At the DFT-r2SCAN level, a (01-12) slab of sulfoapatite Ba10P6O24S (BaO (out of Ba3O) termination above O, O (out of PO3), half a plane of Ba, PO2 (out of PO3), 2 Ba (out of Ba3O) and Ba) shows an occupied surface-state level above the bulk VBM of 0.23 eV, an E_CBM − ESS (lowest unoccupied surface state) of 0.28 eV and a direction-averaged surface stress (tensile positive) of 0.2 N/m.
According to DFT-r2SCAN, a (010) slab of monoclinic SmSr2SbO6 (space group P21/c) (O termination above O and SrO) (remark: 4f levels left out) has an occupied surface-state level above the bulk VBM of 0.63 eV, an E_CBM − ESS (lowest unoccupied surface state) of 1.09 eV and a direction-averaged surface stress (tensile positive) of 0.7 N/m.
At the r²SCAN+U+rVV10 level, a (10-11) slab of trigonal TiBr2 (space group P-3m1) (Br termination above Ti) shows an occupied surface-state level above the bulk VBM of 0.12 eV and a direction-averaged surface stress (tensile positive) of 0.3 N/m.
According to DFT-r2SCAN, a (112) slab of tetragonal RuSrO4 (space group I41/a) (O termination above O) has an occupied surface-state level above the bulk VBM of 0.16 eV and a direction-averaged surface stress (tensile positive) of 0.7 N/m.
According to DFT-r2SCAN, the (110) surface of Ba2InSbO6 (space group Fm-3m) (ending in 2 O over Ba2InSbO2) has an occupied surface-state level above the bulk VBM of 0.56 eV and a direction-averaged surface stress (tensile positive) of -0.3 N/m.
According to DFT-r2SCAN, the (1-10) surface of Cs2Al2O(PO4)2 (space group P-1) (ending in O over Cs and P) has an occupied surface-state level above the bulk VBM of 0.48 eV and a direction-averaged surface stress (tensile positive) of 0.3 N/m.
At the r²SCAN+rVV10 level, a (101) slab of tetragonal VTe4 (space group P4/mcc) (Te termination above Te and V) shows an occupied surface-state level above the bulk VBM of 0.11 eV and a direction-averaged surface stress (tensile positive) of 0.3 N/m.
According to r²SCAN+U, a (001) slab of monoclinic InNiSr3O6 (space group C2/c) (half a plane of Ni termination above O) has an occupied surface-state level above the bulk VBM of 0.15 eV and a direction-averaged surface stress (tensile positive) of -0.1 N/m.